Calculations on Tl$_3$Bi$_2$Mn$_2$F$_{13}$ (space group P1, #1) with DFT-r2SCAN yield a cell volume V of 356.4 Å³ and a number of formula units Z of 1.

With DFT-r2SCAN, we obtain for LaRuMnSi2 (space group I-4m2) a unit-cell volume of 177.4 Å³ and a number of formula units Z of 2.